- tetragonal LaSc2Co [#123]: r2SCAN calculated energy band gap 0.00 eV
- tetragonal Mg2CoH5 [#129]: r2SCAN pressure derivative of the band gap -3.4 meV/GPa, calculated ∂Eg/∂(ln V) 0.26 eV, calculated V(∂Eg^dir/∂V) -0.09 eV, hydrostatic bulk modulus 76.4 GPa
- 4H-SiC, interstitial P, in the growth that favours it most: r²SCAN with HSE06 band edges (remark: further charges may be stable) formation energy in the +3 charge state with the Fermi level at the valence band maximum 4.87 eV, formation energy in the +2 charge state with the Fermi level at the valence band maximum 6.57 eV, formation energy in the +1 charge state with the Fermi level at the valence band maximum 7.07 eV, formation energy in the 0 charge state with the Fermi level at the valence band maximum 9.38 eV, formation energy in the -1 charge state with the Fermi level at the valence band maximum 11.65 eV, formation energy in the -2 charge state with the Fermi level at the valence band maximum 15.32 eV
- rhombohedral Cd4ZnS5 [#160]: r2SCAN electron Fröhlich coupling constant 0.568, polaronic binding energy of a conduction electron 21 meV, effective mass of the electron polaron 0.18 mₑ, hole Fröhlich parameter αh 1.25, hole polaron binding energy 47 meV, average longitudinal optical (LO) phonon energy 37 meV